Computed values

ZnGaAlSe4 (space group I-4) by r2SCAN meta-GGA → phonon frequency ω of the mode with the highest Raman intensity 141 cm-1, integrated intensity of the strongest Raman line as a percentage of the total 52, absolute Raman scattering efficiency of the strongest line 1700 ×10⁻⁹ per cm per sr, total Raman scattering efficiency 3300 ×10⁻⁹ per cm per sr, average high-frequency dielectric constant ε∞ 6.19
dirubidium disulfide (space group P-62m) by r2SCAN+rVV10 and r2SCAN → phonon frequency ω of the mode with the highest Raman intensity 461 cm-1, integrated intensity of the strongest Raman line as a percentage of the total 24, absolute Raman scattering efficiency of the strongest line 53 ×10⁻⁹ per cm per sr, total Raman scattering efficiency 220 ×10⁻⁹ per cm per sr, average high-frequency dielectric constant ε∞ 2.98